CdTe (space group P63/mmc) | revPBE+D3(BJ) | cell volume (4 atoms): 107.8 Å³ | volume per atom: 26.95 Å³
C10H18O2 (space group P2_1, monoclinic) | r²SCAN+rVV10 | cell volume V: 459.0 Å³ | number of atoms in the cell: 60 | volume per atom: 7.650 Å³
Si3P4 (space group P31c, trigonal) | DFT-r2SCAN | cell volume V: 573.3 Å³ | number of atoms in the cell: 28
WReS3Te (space group P3m1, trigonal) | rVV10 | unit-cell volume (Z = 1): 120.3 Å³